Compound	Symmetry	System	Functional	Remark	Result
LiMg4Os2H13	P63/mmc	interstitial Os	r2SCAN with HSE06 band edges	further charges may be stable	(3+/4+) transition level above the valence band 0.88 eV; (3+/4+) transition level below the conduction band 3.71 eV; (2+/3+) triple donor level above the valence band 1.04 eV; (2+/3+) triple donor level below the conduction band 3.55 eV; (0/2+) transition level above the valence band 2.49 eV; (0/2+) transition level below the conduction band 2.10 eV
monoclinic HfO8SrV2(11-2) surface	C2/m	O-terminated, with O beneath	DFT-r2SCAN	-	energy of filled surface states above the top of the valence band 0.59 eV; average surface stress (f_xx + f_yy)/2 (positive in tension) 0.9 N/m
monoclinic AlCeK2O12Si4	C2/c	-	DFT-HSE06	-	calculated E_g^dir 3.57 eV
monoclinic HgORb2	Cm	-	r2SCAN+rVV10 shifted to the HSE06 gap	-	calculated absorption onset energy minus bandgap 0.31 eV; photon energy hν at the 10 per micron onset of direct absorption 1.86 eV; η_max of an ideal 0.5 μm thick solar cell (direct transitions only) 21.5 %